Computed values

Within DFT (r2SCAN), Bi4Ti3Y [Fmmm] is found to have a compression modulus of 77 GPa.
Al4Ir5Sc [P4/mmm] was studied in DFT (r2SCAN), where its compression modulus equals 228 GPa.
Within DFT (r2SCAN), hexagonal FeInO3 [P63/mmc] is found to have a compression modulus of 187 GPa.
Within PET-OMat-S (machine-learned potential), PtCa2H4 [I4/mmm] is found to have a compression modulus of 52 GPa.